compound	symmetry	method	result
β-YDS	-	GGA-PBEsol	unit cell volume (Z = 2) 284.9 Å³; volume per atom 12.95 Å³
trigonal CdHgS2	#156	LDA	unit cell volume 95.97 Å³; number of formula units Z 1
monoclinic gallium antimonate (GaSbO4)	#13	HSE	unit cell volume (12 atoms) 126.4 Å³
Nd6Mg3GeSe14	P3	r²SCAN	unit cell volume (24 atoms) 615.6 Å³; volume per atom 25.65 Å³
In4GaSb3As2	Cm	GGA-PBEsol	unit cell volume 614.9 Å³; number of atoms in the cell 20; volume per atom 30.75 Å³
orthorhombic LaSn2	#65	GGA-PBE	unit cell volume (Z = 4) 352.6 Å³
monoclinic Y5CS5	#12	GGA-PBEsol	unit cell volume (22 atoms) 469.3 Å³
GeSb2Te4	R3m	r2SCAN+rVV10	unit cell volume (hexagonal axes) 660.7 Å³; number of atoms in the cell 21
tetragonal CaAlBi	#129	r2SCAN+rVV10	unit cell volume 164.3 Å³; number of formula units Z 2
tetragonal SrPtAl6	#123	LDA	unit cell volume (8 atoms) 154.2 Å³
monoclinic Mg3ZnO4	#12	GGA-PBEsol	unit cell volume 150.9 Å³; number of formula units Z 2; volume per atom 9.432 Å³
hexagonal Ra2FeMoO6	#186	r²SCAN	unit cell volume 286.8 Å³; number of atoms in the cell 20
monoclinic ordered Cd0.5Zn0.5Se0.5Te0.5	#9	LDA	unit cell volume (16 atoms) 435.8 Å³
monoclinic La2Y2N3F3	#6	GGA-PBE	unit cell volume 172.9 Å³; number of atoms in the cell 10; volume per atom 17.29 Å³
rhombohedral nickel subsulphide (Ni3S2)	#155	GGA-PBEsol	unit cell volume (hexagonal axes) 192.7 Å³; number of formula units Z 3; volume per atom 12.85 Å³
WMoRe2	Fm-3m	r²SCAN	unit cell volume 244.5 Å³; number of atoms in the cell 16